Computed values

orthorhombic trilithium hexafluoroaluminate, at 300 K by r2SCAN → phonon frequency at which cumulative κ_lat reaches 50% of the total 67 cm^-1, phonon frequency at which cumulative κ_lat reaches 90% of the total 184 cm^-1
MnV3Hf2 (R-3m) by r2SCAN → unscreened intraband plasma energy 3.04 eV, lowest principal unscreened plasma frequency 2.98 eV, lowest-energy plasmon 8.96 eV, localised surface plasmon Q factor (−ε1/ε2) for 633 nm light 0.14, absorptance averaged over the solar spectrum in the opaque limit 39 %, VLT (10 nm film) 17 %
F-43m aluminum arsenide (110) on top of I41/a strontium tungstate (001) by r2SCAN+rVV10 → ideal work of separation (W_sep) 0.855 J m⁻², closest atomic contact across the interface 1.86 Å, interface dipole Δ 0.974 eV
AuNb5Ta4 (P4/mmm) by r2SCAN → heat of formation 0.0 eV/atom
V2Cs3Br9 (P63/mmc) by r2SCAN+U+rVV10 → root-mean-square displacement of Cs along one axis at 298 K 0.165 Å, root-mean-square displacement of V along one axis at 298 K 0.131 Å, root-mean-square displacement of Br along one axis at 298 K 0.152 Å
SnHgAg2S4 (I-42m) by r2SCAN with spin–orbit coupling (remark: The undoped crystal's own electrons and holes change the coefficient by 10 μV/K or more up to 10¹⁹ per cm³ at 600 K and up to 10²⁰ at 900 K, and the second set's often at heavier doping and lower temperature too. Those values, of which some even have their sign reversed, hang on the gap, and on giving electrons and holes the same relaxation time. r2SCAN usually makes a gap too narrow. HSE06 gives these bands a gap of 0.96 eV) → undoped Seebeck coefficient at 300 K in the density-of-states scattering model -450 μV K⁻¹, undoped Seebeck coefficient at 600 K in the density-of-states scattering model -209 μV K⁻¹, undoped Seebeck coefficient at 900 K in the density-of-states scattering model -135 μV K⁻¹
Hf3GeO8 (I-42m), V_O center, site 8i at 0.21 0.21 0.41 by DD-RSH-CAM → trap level Et − Ev (2+/0) 3.85 eV, trap depth Ec − Et (2+/0) 3.66 eV
BiGa3B4O12 (R32), at 300 K by r2SCAN → κL along a in a single 100 nm grain 4.4 W/m-K, lattice thermal conductivity along the b axis within a single 100 nm grain 4.4 W/m-K, lattice thermal conductivity along the c axis within a single 100 nm grain 4.6 W/m-K
BaSi7P10 (P1) by r2SCAN with spin–orbit coupling (remark: The undoped crystal's own electrons and holes change the coefficient by 10 μV/K or more up to 10¹⁸ per cm³ at 900 K, and the second set's often at heavier doping and lower temperature too. Those values hang on the gap, and on giving electrons and holes the same relaxation time. r2SCAN usually makes a gap too narrow. HSE06 gives these bands a gap of 1.38 eV) → undoped electrical conductivity over relaxation time along the best-conducting direction at 600 K 0.00074 ×10¹⁸ per Ω m s, undoped electrical conductivity over relaxation time along the best-conducting direction at 900 K 0.033 ×10¹⁸ per Ω m s, second-largest eigenvalue of the σ/τ tensor at zero doping and 600 K 0.00042 ×10¹⁸ per Ω m s, second-largest eigenvalue of the σ/τ tensor at zero doping and 900 K 0.020 ×10¹⁸ per Ω m s, σ/τ (no doping, third principal direction, T = 600 K) 0.00031 ×10¹⁸ per Ω m s, σ/τ (no doping, third principal direction, T = 900 K) 0.018 ×10¹⁸ per Ω m s
NiSnF6·6H2O (R-3) by HSE06 → largest magnitude of the magnetisation integrated over one Ni-centred atomic sphere 1.75 μB
In5Ir4Ni (P4/mmm) by r2SCAN → reflectance at 450 nm 41 %, reflectance at 550 nm 45 %, reflectance at 633 nm 51 %, reflectance at 650 nm 53 %
(100)-oriented AlIr2NbCa surface (I-4m2), 4.1 Å film by PBEsol+DMFT → max. long-lived d moment (PM state) 0.356 μB, max. instantaneous d moment 1.777 μB
Zr3Co6Ga2 (Im-3m) by r2SCAN → heat of formation -0.3 eV/atom
La3Ag2LiO6 (C2/m) by r2SCAN → lowest zone-center optical phonon frequency (negative if imaginary) 45.39 cm^-1, average high-frequency dielectric constant 4.040, n∞ (orientational average) 2.010
Ca2CoNpO6 (P21/c) by r2SCAN+U → Co atomic magnetic moment μ(Co) 2.58 μB, Np atomic magnetic moment μ(Np) 1.17 μB
Ca2K3F7 (I4/mmm) by DD-RSH-CAM → onset of the high-absorption region (α ≥ 10/μm) 13.04 eV, reflectance at 589 nm 1.796 %, refractive index at 589 nm 1.310, imaginary part of the refractive index at 589 nm 0.000, refractive index at 193 nm 1.335, imaginary part of the refractive index at 193 nm 0.000
CuCeCaS4 (P21/m) by r2SCAN → N(EF) 0.38 per eV per atom
ordered Hg0.5Zn0.5Te (I-42d), at 1.5 GPa by HSE06 → lowest zone-center optical phonon frequency (negative if imaginary) 28.66 cm^-1
Ca23Hf4TaO32 (Cmmm) by r2SCAN → V/N 14 A^3/atom
Sm2O2CN2 (P-3m1), conduction electrons by r2SCAN with spin–orbit coupling → Seebeck coefficient at 300 K and a carrier concentration of 1e+18 cm⁻³ -536 μV K⁻¹, Seebeck coefficient at 300 K and a carrier concentration of 1e+19 cm⁻³ -344 μV K⁻¹, Seebeck coefficient at 300 K and a carrier concentration of 1e+20 cm⁻³ -191 μV K⁻¹, Seebeck coefficient at 300 K and a carrier concentration of 1e+21 cm⁻³ -73 μV K⁻¹
X1-lanthanum oxyorthosilicate by r2SCAN → bulk modulus K 95 GPa
Ti2Ba2O5 (P4/mmm) by r2SCAN → hyperbolic window width ΔE 0.00 eV, chroma C* 6, CIELAB lightness 45, CIELAB a* -2, b* -6, minimum plasma energy over polarizations 0.84 eV
In2NaCsO2 (Cm) by r2SCAN → heat of formation -1.2 eV/atom
AgCuLa2Cd2P4 (Cm) by WC (remark: doubtful: it includes the strain energy of another functional's geometry) → heat of formation -0.7 eV/atom
ordered Hf0.5Zr0.5S2 (C2/c), two-dimensional (2D) nanosheet, 1 layer by r2SCAN+D3(BJ) → heat of formation -1.8 eV/atom
(001)-oriented GaMg2AgTe4 surface (I-42m) by r2SCAN+rVV10 → surface energy γ 0.5 J m⁻²
(001)-oriented RhFeZnO4 surface (Imma) by r2SCAN+U (remark: may be polar) → surface energy γ 1.6 J m⁻²
Tl6OSe2 (C2/m) by r2SCAN with spin–orbit coupling → band gap Eg including spin-orbit coupling (r2SCAN) 0.00 eV
Al6RuFeLa2 (P4/mmm), 1 + 1 superlattice by revTPSS → density of electronic states g(E) within roughly 0.4 eV on either side of the Fermi level 0.346 states/eV per atom
CuZrHfMg (P4mm) by r2SCAN → number of electrons in occupied 5d states per Hf atom 3.1, centre of gravity of the occupied Hf 5d states with respect to the Fermi energy -1.97 eV, number of electrons in occupied 4d states per Zr atom 3.2, centre of gravity of the occupied Zr 4d states with respect to the Fermi energy -1.42 eV, number of electrons in occupied 3d states per Cu atom 9.7, centre of gravity of the occupied Cu 3d states with respect to the Fermi energy -3.42 eV
AlBiBr6 (P-1) by r2SCAN+rVV10 → Bi-projected ⟨ωph⟩ 77 cm^-1, Al-projected ⟨ωph⟩ 338 cm^-1, Br-projected ⟨ωph⟩ 102 cm^-1
Ir4RhSc5 (P4/mmm) by r2SCAN → N(EF) 0.21 per eV per atom